First-principles data

Calculations on Sn2SeS3 in Cm with HSE06 + spin-orbit coupling yield an intrinsic Seebeck coefficient at 900 K with DOS scattering of -820 μV/K.
With r²SCAN + spin-orbit coupling, we obtain for TlSe-type InGaTe2 in I4/mcm (remark: The undoped crystal's own electrons and holes change the coefficient by 10 μV/K or more up to 10²⁰ per cm³ at 300 K, up to 10²⁰ at 600 K and up to 10²⁰ at 900 K, and the second set's often at heavier doping and lower temperature too. Those values, of which some even have their sign reversed, hang on the overlap, and on giving electrons and holes the same relaxation time. r2SCAN can close a real gap. HSE06 gives these bands a gap of 0.05 eV) an intrinsic Seebeck coefficient at 300 K with DOS scattering of 18 μV/K, an intrinsic Seebeck coefficient at 600 K with DOS scattering of 15 μV/K and an intrinsic Seebeck coefficient at 900 K with DOS scattering of 8 μV/K.
Calculations on Hg3O2Cl2 in P21/c with r²SCAN + spin-orbit coupling (remark: The undoped crystal's own electrons and holes change the coefficient by 10 μV/K or more up to 10¹⁹ per cm³ at 600 K and up to 10²⁰ at 900 K, and the second set's often at heavier doping and lower temperature too. Those values, of which some even have their sign reversed, hang on the gap, and on giving electrons and holes the same relaxation time. r2SCAN usually makes a gap too narrow. HSE06 gives these bands a gap of 1.29 eV) yield an intrinsic Seebeck coefficient at 300 K with DOS scattering of -872 μV/K, an intrinsic Seebeck coefficient at 600 K with DOS scattering of -433 μV/K and an intrinsic Seebeck coefficient at 900 K with DOS scattering of -286 μV/K.
With HSE06 + spin-orbit coupling, we obtain for As8Te9 in R-3m an intrinsic Seebeck coefficient at 300 K with DOS scattering of -26 μV/K and an intrinsic Seebeck coefficient at 600 K with DOS scattering of -14 μV/K.
Calculations on AlB2-type ZrB2 in P6/mmm with HSE06 + spin-orbit coupling yield an intrinsic Seebeck coefficient at 300 K with DOS scattering of -1 μV/K, an intrinsic Seebeck coefficient at 600 K with DOS scattering of -2 μV/K and an intrinsic Seebeck coefficient at 900 K with DOS scattering of -4 μV/K.
With r²SCAN + spin-orbit coupling, we obtain for Hf3Pd4As4 in Pm (remark: The undoped crystal's own electrons and holes change the coefficient by 10 μV/K or more up to 10²⁰ per cm³ at 300 K, up to 10²⁰ at 600 K and up to 10²¹ at 900 K, and the second set's often at heavier doping and lower temperature too. Those values, of which some even have their sign reversed, hang on the overlap, and on giving electrons and holes the same relaxation time. r2SCAN can close a real gap. HSE06 gives these bands no gap) an intrinsic Seebeck coefficient at 300 K with DOS scattering of 17 μV/K, an intrinsic Seebeck coefficient at 600 K with DOS scattering of 15 μV/K and an intrinsic Seebeck coefficient at 900 K with DOS scattering of 14 μV/K.
With r²SCAN + spin-orbit coupling, we obtain for Nb2MgO4 in Pbcm an intrinsic Seebeck coefficient at 900 K with DOS scattering of 764 μV/K.
With r²SCAN + spin-orbit coupling, we obtain for AlGaInSb3 in Imm2 (remark: The undoped crystal's own electrons and holes change the coefficient by 10 μV/K or more up to 10¹⁸ per cm³ at 600 K and up to 10¹⁹ at 900 K, and the second set's often at heavier doping and lower temperature too. Those values, of which some even have their sign reversed, hang on the gap, and on giving electrons and holes the same relaxation time. r2SCAN usually makes a gap too narrow. HSE06 gives these bands a gap of 0.72 eV) an intrinsic Seebeck coefficient at 300 K with DOS scattering of -740 μV/K, an intrinsic Seebeck coefficient at 600 K with DOS scattering of -376 μV/K and an intrinsic Seebeck coefficient at 900 K with DOS scattering of -254 μV/K.
With r²SCAN + spin-orbit coupling, we obtain for BiLuO4 in P2/c (remark: The undoped crystal's own electrons and holes change the coefficient by 10 μV/K or more up to 10¹⁹ per cm³ at 900 K, and the second set's often at heavier doping and lower temperature too. Those values, of which some even have their sign reversed, hang on the gap, and on giving electrons and holes the same relaxation time. r2SCAN usually makes a gap too narrow. HSE06 gives these bands a gap of 2.06 eV) an intrinsic Seebeck coefficient at 600 K with DOS scattering of -743 μV/K and an intrinsic Seebeck coefficient at 900 K with DOS scattering of -478 μV/K.
Calculations on ScGeSe3 in Cmc21 with HSE06 + spin-orbit coupling yield an intrinsic Seebeck coefficient at 300 K with DOS scattering of 0 μV/K, an intrinsic Seebeck coefficient at 600 K with DOS scattering of -4 μV/K and an intrinsic Seebeck coefficient at 900 K with DOS scattering of -8 μV/K.
With r²SCAN + spin-orbit coupling, we obtain for AsTeSe in C2/m (remark: The undoped crystal's own electrons and holes change the coefficient by 10 μV/K or more up to 10¹⁹ per cm³ at 600 K and up to 10¹⁹ at 900 K, and the second set's often at heavier doping and lower temperature too. Those values hang on the gap, and on giving electrons and holes the same relaxation time. r2SCAN usually makes a gap too narrow. HSE06 gives these bands a gap of 0.43 eV) an intrinsic Seebeck coefficient at 300 K with DOS scattering of 236 μV/K, an intrinsic Seebeck coefficient at 600 K with DOS scattering of 142 μV/K and an intrinsic Seebeck coefficient at 900 K with DOS scattering of 105 μV/K.
Calculations on CoTaSi in Pnma with r²SCAN + spin-orbit coupling (remark: The undoped crystal's own electrons and holes change the coefficient by 10 μV/K or more up to 10²¹ per cm³ at 300 K, up to 10²¹ at 600 K and up to 10²¹ at 900 K, and the second set's often at heavier doping and lower temperature too. Those values, of which some even have their sign reversed, hang on the overlap, and on giving electrons and holes the same relaxation time. HSE06 gives these bands no gap) yield an intrinsic Seebeck coefficient at 300 K with DOS scattering of -34 μV/K, an intrinsic Seebeck coefficient at 600 K with DOS scattering of -39 μV/K and an intrinsic Seebeck coefficient at 900 K with DOS scattering of -31 μV/K.
Calculations on PdN2O6 in P21/c with r²SCAN + spin-orbit coupling yield an intrinsic Seebeck coefficient at 900 K with DOS scattering of 867 μV/K.
Calculations on Sr5Ge3 in I4/mcm with r²SCAN + spin-orbit coupling (remark: The undoped crystal's own electrons and holes change the coefficient by 10 μV/K or more up to 10²¹ per cm³ at 300 K, up to 10²¹ at 600 K and up to 10²¹ at 900 K, and the second set's often at heavier doping and lower temperature too. Those values, of which some even have their sign reversed, hang on the overlap, and on giving electrons and holes the same relaxation time. r2SCAN can close a real gap. HSE06 gives these bands no gap) yield an intrinsic Seebeck coefficient at 300 K with DOS scattering of -1 μV/K, an intrinsic Seebeck coefficient at 600 K with DOS scattering of -34 μV/K and an intrinsic Seebeck coefficient at 900 K with DOS scattering of -54 μV/K.
Calculations on RhThSb in F-43m with r²SCAN + spin-orbit coupling (remark: The undoped crystal's own electrons and holes change the coefficient by 10 μV/K or more up to 10¹⁹ per cm³ at 900 K, and the second set's often at heavier doping and lower temperature too. Those values hang on the gap, and on giving electrons and holes the same relaxation time. HSE06 gives these bands a gap of 1.15 eV) yield an intrinsic Seebeck coefficient at 600 K with DOS scattering of -184 μV/K and an intrinsic Seebeck coefficient at 900 K with DOS scattering of -208 μV/K.
With r²SCAN + spin-orbit coupling, we obtain for alpha-TiNI in Pmmn (remark: The undoped crystal's own electrons and holes change the coefficient by 10 μV/K or more up to 10¹⁹ per cm³ at 300 K, up to 10²⁰ at 600 K and up to 10²⁰ at 900 K, and the second set's often at heavier doping and lower temperature too. Those values, of which some even have their sign reversed, hang on the gap, and on giving electrons and holes the same relaxation time. r2SCAN usually makes a gap too narrow. HSE06 gives these bands a gap of 0.47 eV) an intrinsic Seebeck coefficient at 300 K with DOS scattering of 28 μV/K, an intrinsic Seebeck coefficient at 600 K with DOS scattering of -6 μV/K and an intrinsic Seebeck coefficient at 900 K with DOS scattering of -31 μV/K.
Calculations on SbSiTe3 in R-3 with r²SCAN + spin-orbit coupling (remark: The undoped crystal's own electrons and holes change the coefficient by 10 μV/K or more up to 10¹⁸ per cm³ at 600 K and up to 10¹⁹ at 900 K, and the second set's often at heavier doping and lower temperature too. Those values hang on the gap, and on giving electrons and holes the same relaxation time. r2SCAN usually makes a gap too narrow. HSE06 gives these bands a gap of 0.66 eV) yield an intrinsic Seebeck coefficient at 300 K with DOS scattering of -834 μV/K, an intrinsic Seebeck coefficient at 600 K with DOS scattering of -414 μV/K and an intrinsic Seebeck coefficient at 900 K with DOS scattering of -250 μV/K.
Calculations on Mg2Cd3TeS4 in I-4m2 with HSE06 + spin-orbit coupling yield an intrinsic Seebeck coefficient at 900 K with DOS scattering of -918 μV/K.
Calculations on ordered Hg0.2Cd0.8Se in R3m with r²SCAN + spin-orbit coupling (remark: The undoped crystal's own electrons and holes change the coefficient by 10 μV/K or more up to 10¹⁸ per cm³ at 600 K and up to 10¹⁹ at 900 K, and the second set's often at heavier doping and lower temperature too. Those values, of which some even have their sign reversed, hang on the gap, and on giving electrons and holes the same relaxation time. r2SCAN usually makes a gap too narrow. HSE06 gives these bands a gap of 0.86 eV) yield an intrinsic Seebeck coefficient at 300 K with DOS scattering of -684 μV/K, an intrinsic Seebeck coefficient at 600 K with DOS scattering of -329 μV/K and an intrinsic Seebeck coefficient at 900 K with DOS scattering of -215 μV/K.
Calculations on V2Pd3S8 in P-3m1 with HSE06 + spin-orbit coupling yield an intrinsic Seebeck coefficient at 900 K with DOS scattering of -583 μV/K.
Calculations on ordered InSe0.5S0.5 in P3m1 with r²SCAN + spin-orbit coupling (remark: The undoped crystal's own electrons and holes change the coefficient by 10 μV/K or more up to 10¹⁸ per cm³ at 900 K, and the second set's often at heavier doping and lower temperature too. Those values hang on the gap, and on giving electrons and holes the same relaxation time. r2SCAN usually makes a gap too narrow. HSE06 gives these bands a gap of 1.04 eV) yield an intrinsic Seebeck coefficient at 600 K with DOS scattering of -653 μV/K and an intrinsic Seebeck coefficient at 900 K with DOS scattering of -437 μV/K.